Simulation summary

- Al₁₈Mg₃W₂ [Fd3̄m]: r2SCAN meta-GGA imaginary part of the dielectric constant due to interband transitions at 0.5 eV 114, imaginary part of the dielectric constant due to interband transitions at 0.75 eV 69, imaginary part of the dielectric constant due to interband transitions at 1 eV 52, imaginary part of the dielectric constant due to interband transitions at 1.25 eV 59, imaginary part of the dielectric constant due to interband transitions at 1.5 eV 55, imaginary part of the dielectric constant due to interband transitions at 2 eV 40
- Cu₅Ni₆Pd [Immm]: r2SCAN meta-GGA n(Ni 3d) per atom summed over filled states 8.9, occupied Ni 3d band center relative to the Fermi level -1.64 eV, n(Pd 4d) per atom summed over filled states 9.3, occupied Pd 4d band center relative to the Fermi level -3.69 eV, n(Cu 3d) per atom summed over filled states 9.7, occupied Cu 3d band center relative to the Fermi level -2.99 eV
- InY₅ [P4/mmm]: GGA-PBEsol mean atomic volume 29.3 Å³ per atom
- BaGe₂InMg [I4̄m2]: r2SCAN meta-GGA K_0 48 GPa
- CaIr₄Si₄Zr [P4/mmm], 193Ir Mössbauer spectrum: r2SCAN meta-GGA δ_IS (Ir, rel. to Ir metal) -0.09 mm/s
- GeNb₂ [I4/mmm]: r2SCAN meta-GGA V_zz(Ge) -3.14 ×10²¹ V/m², η_Q(Ge) 0.00, magnitude of the Ge quadrupole coupling constant 14.9 MHz, highest NQR transition frequency for Ge 2.48 MHz
- anti-CdCl2-type Cs₂O: r2SCAN+rVV10 ⟨V_Bader⟩(Cs) 38.8 Å³, ⟨V_Bader⟩(O) 18.1 Å³
- BiMg₂P₃Sr₄ [Cm]: GGA-PBEsol E_f -0.97 eV/atom
- AlLiSi₂ [Imm2]: r2SCAN meta-GGA net spin moment 0.00 μB/atom
- GeMg₂P₄Sn [I4̄], carriers: electrons: HSE06 hybrid DFT HSE06 electron effective mass along the lightest direction 0.40 mₑ, HSE06 electron effective mass along the heaviest direction 0.49 mₑ, m*_DOS,e (HSE06) 0.57 mₑ, assured conduction-band density of states effective mass at the HSE06 level 0.41 mₑ, HSE06 conduction-band complexity factor 1.6, assured HSE06 conduction-band complexity factor 1.1
- InNi₂Sn₄Y₄ [P1̄], neutral yttrium vacancy (16-fold site), 33-atom cell: HSE06 hybrid DFT N(E) within ~0.4 eV of E_F 0.383 states/eV per atom
- CaCu₂Se₃SiTe [Cm], Cm order with 44% unlike pairs: PET-MAD-S 1.6 (machine-learned potential) (remark: doubtful) polycrystalline transverse sound velocity 1.631 km/s, Debye temperature from elastic constants 189.2 K
- F₄InSc [C2/c], fluorine vacancy, site 8f at 0.11 0.1 0.94: r2SCAN with HSE06 band edges (remark: further charges may be stable) no. of unpaired e⁻ (charge +1) 0.00, no. of unpaired e⁻ (charge 0) 1, no. of unpaired e⁻ (charge -1) 0.00
- S₃SeSn₄ [Pmmm]: r2SCAN meta-GGA mean atomic volume 25.1 Å³ per atom
- As₂Sb₅Ta₁₀Te [Pm]: r2SCAN+rVV10 E_f -0.32 eV/atom
- NaNbS₆ [Cc]: r2SCAN meta-GGA effective hole mass 12° away from the [101̄] direction 2.0 mₑ, effective hole mass 10° away from the [101] direction 4.2 mₑ, b-axis hole effective mass 16 mₑ
- CuGe₂Rh₄ [R3̄m]: r2SCAN meta-GGA density of states at the Fermi level 0.45 per eV per atom
- Nb₃Se₄ [P6₃/m]: r2SCAN meta-GGA single-axis rms displacement u_rms (Nb, 0 K) 0.035 Å, single-axis rms displacement u_rms (Se, 0 K) 0.038 Å
- Ag₂HgS₄Sn [I4̄2m], tin vacancy: r2SCAN+rVV10 with HSE06 band edges (remark: further charges may be stable) ZPL energy for hole capture by the 0 charge state 0.53 eV, reorganization energy for hole capture by the q = 0 defect 0.27 eV, mean phonon energy of the q → q + 1 hole-capture transition with q = 0 13 meV, classical NMP hole-capture barrier (initial charge state 0) 0.07 eV
- K3Ca2PdO6 [C2/m]: r2SCAN meta-GGA plasma frequency 0.89 eV, √⟨v_F²⟩ 0.83 ×10⁵ m/s, figure of merit ρ_0λ 54.7 ×10⁻¹⁶ Ω m², lowest Drude plasma frequency 0.77 eV, maximum plasma frequency 0.98 eV, best-axis ρλ 45.9 ×10⁻¹⁶ Ω m²
- BaRu2Ga2C [P4/mmm]: HSE06 hybrid DFT calculated band gap 0.00 eV
- BaMgAuGa2 [Imm2], (100) surface, 6.7 Å film: r2SCAN+SOC surface energy per unit area 0.87 J m⁻²
- Ca2Mg2As3 [C2/m], (100) surface, ending in Ca over As, from the bulk band edges: HSE06 hybrid DFT surface electron affinity χ 1.49 eV
- chalcopyrite CuGaSe₂ [I4̄2d]: r2SCAN + SOC (remark: The undoped crystal's own electrons and holes change the coefficient by 10 μV/K or more up to 10¹⁸ per cm³ at 600 K and up to 10¹⁹ at 900 K, and the second set's often at heavier doping and lower temperature too. Those values, of which some even have their sign reversed, hang on the gap, and on giving electrons and holes the same relaxation time. r2SCAN usually makes a gap too narrow. HSE06 gives these bands a gap of 1.30 eV) Seebeck coefficient α at 300 K without doping -693 μV K⁻¹, Seebeck coefficient α at 600 K without doping -350 μV K⁻¹, Seebeck coefficient α at 900 K without doping -226 μV K⁻¹
- CaGa₂MgZn [I4̄m2]: r2SCAN meta-GGA V_zz(Ca) 1.41 ×10²¹ V/m², η_Q(Ca) 0.00, magnitude of the Ca quadrupole coupling constant 1.39 MHz, highest NQR transition frequency for Ca 0.297 MHz, V_zz(Mg) -0.72 ×10²¹ V/m², η_Q(Mg) 0.00
- CdF₆GaNa [P3̄1c]: r2SCAN meta-GGA V_zz(Na) 0.63 ×10²¹ V/m², η_Q(Na) 0.00, magnitude of the Na quadrupole coupling constant 1.58 MHz, highest NQR transition frequency for Na 0.789 MHz, V_zz(Cd) 1.92 ×10²¹ V/m², η_Q(Cd) 0.00
- Ia-3 AgSbF6(100) on P213 FeSi(100): r2SCAN+rVV10 separation work 1.00 J m⁻², shortest film–substrate distance 2.10 Å, interface dipole potential 0.76 eV
- RbCrSe2O8 [P-3]: HSE06 hybrid DFT (remark: doubtful) hole effective mass (harmonic mean over directions) 6.071 mₑ
- Ca2TiPt4Ge3 [P-4m2]: r2SCAN meta-GGA free-carrier plasma energy without interband screening 2.94 eV, minimum unscreened ħω_p over polarizations 2.72 eV, energy of the lowest plasmon mode 15.05 eV, solar absorptance α_s (opaque) 48 %, daylight transmission at 10 nm thickness 25 %, spectral width of the hyperbolic regime 0.00 eV
- AuGa₂Pt₂(100) surface [P4/mbm], 3.7 Å film: GGA-PBEsol N(E) within ~0.2 eV of E_F 0.418 states/eV per atom
- AlGaSb₂ [P2₁/m]: HSE06 hybrid DFT calculated band gap 0.59 eV
- Cu₂ScZn [P6₃/mmc]: r2SCAN meta-GGA magnitude of the Cu quadrupole coupling constant 2.67 MHz, highest NQR transition frequency for Cu 1.33 MHz, V_zz(Zn) 8.79 ×10²¹ V/m², η_Q(Zn) 0.00, magnitude of the Zn quadrupole coupling constant 25.9 MHz, highest NQR transition frequency for Zn 7.78 MHz